C4H7LiO6 (P21/c); r2SCAN+rVV10; average Bader volume of Li: 3.2 Å3; average Bader volume of H: 2.9 Å3; average Bader volume of C: 7.7 Å3; average Bader volume of O: 16.9 Å3